DFT-r2SCAN predicts that the (121) ordered TiTa₀.₅Nb₀.₅C₂ surface [P2/c] has an electron work function of 3.65 eV. DFT-r2SCAN predicts that Pd₁₃S₃ [Fd-3m] has a crystallographic density Dx of 10.4 g/cm3. DFT-r2SCAN gives C10H12N2O8S2 [P-1] a band gap Eg neglecting spin-orbit coupling (r2SCAN) of 3.83 eV. WC gives a two-dimensional (2D) nanosheet of ZrSe₂I₂ an IP of 5.84 eV. DFT-HSE06 predicts that layered perovskite ZnK₂F₄ has an optical permittivity ε_opt of 2.03, a RI of 1.43, a birefringence δ of 0.005, a normal-incidence reflectivity from ε∞ of 0.031 and an electronic dipole polarizability of 6.54 Å³ per formula unit. DFT-PBEsol predicts that Mg replacing In in InTi₂N [P6₃/mmc] (1 out of 8) has an energy of substitution of 0.36 eV. DFT-r2SCAN gives EuPd2In7 [I4/mmm] a Bader volume averaged over Eu sites of 19.8 Å^3, a Bader volume averaged over Pd sites of 22.2 Å^3 and a Bader volume averaged over In sites of 24.2 Å^3. BEEF-vdW predicts that spinel Ti₂ZnO₄ (remark: doubtful: the cells may be in different spin or electronic states, so their differences needn't come from the stated change) has a heat of formation of -2.51 eV atom⁻¹. DFT-r2SCAN predicts that Cu₄MgLa₂Si₃ [P-4m2] has a La 5d orbital occupancy per atom of 2.5, a band center ε_5d − EF of occupied La states of -2.44 eV, a La 4f orbital occupancy per atom of 0.2, a band center ε_4f − EF of occupied La states of -1.91 eV, a Cu 3d orbital occupancy per atom of 9.7 and a band center ε_3d − EF of occupied Cu states of -3.45 eV. r2SCAN+U shifted to the HSE06 gap predicts that CsV₃O₁₉P₅ [Cm] has an index of refraction at 36° to the a-axis for a wavelength of 589 nm of 1.90, a n (λ = 589 nm, E at 51° to c) of 1.93 and an index of refraction along b at a wavelength of 589 nm of 1.98. HSE06 with spin–orbit coupling gives electrons in Ba2Mg2P3 [C2/m] a Seebeck coefficient (1e+18 cm⁻³ doping, 300 K) of -528 uV/K, a Seebeck coefficient (1e+19 cm⁻³ doping, 300 K) of -331 uV/K, a Seebeck coefficient (1e+20 cm⁻³ doping, 300 K) of -142 uV/K and a Seebeck coefficient (1e+21 cm⁻³ doping, 300 K) of -11 uV/K. DFT-HSE06 predicts that PbTe [P6₃/mmc] (uniaxial strain ∥ [0001]: -1%) has an a of 4.547 angstrom, a lattice constant c of 7.834 angstrom, a crystallographic density Dx of 7.928 g/cm3, an average distance from each atom to its closest neighbor of 3.275 angstrom, a minimum first-shell distance around Te of 3.275 angstrom and a distance from Te to its farthest first-shell neighbor of 3.275 angstrom. In experiments on unstrained PbTe (Fm-3m), the density is 8.16 g/cm³ (given as specific gravity). DFT-r2SCAN gives AgRu₂Zr₃ [P4/mmm] a first-neighbor distance r(Zr–Ru) of 2.81 angstrom and a first-neighbor distance r(Zr–Ag) of 3.00 angstrom. r2SCAN with HSE06 band edges predicts that a missing Mg atom in wurtzite-stannite MgCu₂SiS₄ (under the most favorable growth conditions for the defect) (remark: further charges may be stable) has a defect formation energy ΔHD,q (q = +2, EF = EV) of 3.38 eV, a defect formation energy ΔHD,q (q = 0, EF = EV) of 2.75 eV, a defect formation energy ΔHD,q (q = -1, EF = EV) of 2.90 eV and a defect formation energy ΔHD,q (q = -2, EF = EV) of 3.41 eV. DFT-r2SCAN gives MgUF6 [Fm-3m] a heat of formation of -3.90 eV atom⁻¹. DFT-r2SCAN gives Th₂YP₃ [Immm] a V/N of 24.6 A^3/atom. r2SCAN+U gives Ni₂CdF₆ [P4₂/mnm] a Cd-site Vzz of 5.15 ×10²¹ V/m², a η of the EFG at Cd of 0.06, a Ni-site Vzz of -0.72 ×10²¹ V/m², a η of the EFG at Ni of 0.32, an abs(CQ) for Ni of 2.83 MHz and a highest ν_NQR(Ni) of 1.44 MHz. r2SCAN+U predicts that NiNa₂Cl₂F₂ [C2/m] has a Na-site Vzz of 0.69 ×10²¹ V/m², a η of the EFG at Na of 0.47, an abs(CQ) for Na of 1.74 MHz, a highest ν_NQR(Na) of 0.903 MHz, a Ni-site Vzz of -7.92 ×10²¹ V/m² and a η of the EFG at Ni of 0.03. DFT-r2SCAN gives TaMnP [P-62m] an absorptive part ε2 of the interband dielectric function averaged from 800 to 2500 nm of 44. DFT-r2SCAN gives GaAg₂BSe₄ [I-4] a net magnetization of 0.00 μ_B/atom. DFT-PBEsol gives Na₂GeMoN₄ [I-4] (ε = +1.6% along [001], all other strain components zero) a low-frequency dielectric constant of 13.5. r2SCAN+rVV10 predicts that Hf₀.₅Sc₀.₅O₁.₇₅ glass (remark: a learned potential made the glass) has a specific heat capacity in the harmonic approximation at 100 K of 0.144 J g⁻¹ K⁻¹, a specific heat capacity in the harmonic approximation at 150 K of 0.225 J g⁻¹ K⁻¹, a specific heat capacity in the harmonic approximation at 200 K of 0.290 J g⁻¹ K⁻¹, a specific heat capacity in the harmonic approximation at 250 K of 0.338 J g⁻¹ K⁻¹, a specific heat capacity in the harmonic approximation at room temperature of 0.372 J g⁻¹ K⁻¹ and a specific heat capacity in the harmonic approximation at 400 K of 0.415 J g⁻¹ K⁻¹. DFT-r2SCAN gives AlCoFeGe [F-43m] a N_3d(EF) of Fe in states/(eV·Fe atom) of 0.33, a N_3d(EF) of Co in states/(eV·Co atom) of 0.23, a N_3p(EF) of Al in states/(eV·Al atom) of 0.058, a N_4s(EF) of Ge in states/(eV·Ge atom) of 0.004 and a N_4p(EF) of Ge in states/(eV·Ge atom) of 0.077. r2SCAN with HSE06 band edges gives a S antisite on the Zn site in wurtzite ZnS [P6₃mc] (under the most favorable growth conditions for the defect) a defect formation energy at mid-gap of 2.40 eV.